Calculated properties

## Na5PoO6 (C2/m)
r2SCAN meta-GGA results
net spin moment (with spin-orbit coupling): 1.00 μB per formula unit